DFT results

With MACE-MPA-0 (machine-learned potential), we obtain for orthorhombic Sn2CoY in Cmcm a cell volume (Z = 4) of 333.0 Å³ and a volume per atom of 20.81 Å³.